Computed values

Formula, Symmetry, Method, Remark, Result
Cd2Be2S3Se, #25, LDA, -, cell volume V (8 atoms) 153.7 Å³
Fe3CoTe4, #115, rev-vdW-DF2, -, cell volume V (8 atoms) 170.2 Å³
Y2AuCu3, #99, PET-OMat-S (machine-learned potential), -, cell volume V 111.9 Å³; number of atoms in the cell 6
PbPtCo2O4, #10, PBE, -, cell volume V (Z = 1) 95.47 Å³
WTi5C6, #187, SevenNet-l3i5 (machine-learned potential), -, cell volume V (Z = 1) 126.1 Å³; volume per atom 10.51 Å³
Ta2GaAg5, P-4m2, LDA, -, cell volume V 128.1 Å³; number of atoms in the cell 8
Cu2WO6, #136, r²SCAN+U, -, cell volume V (18 atoms) 184.3 Å³
Ba3IrO6, C2/m, r2SCAN, not the ground state, cell volume V 336.3 Å³; number of atoms in the cell 20; volume per atom 16.82 Å³
MgSnTe2, #123, PBEsol, -, cell volume V 116.4 Å³; number of formula units Z 1
L12 Ni3Pt, Pm-3m, PET-OMat-S (machine-learned potential), -, cell volume V (Z = 1) 48.44 Å³
K2SrC2O6, #166, r2SCAN, -, "cell volume V (hexagonal axes, 33 atoms) 492.8 Å³"
Ca3La3YS8, R-3m, r²SCAN+rVV10, -, cell volume V (hexagonal axes) 1140 Å³; number of atoms in the cell 45; volume per atom 25.33 Å³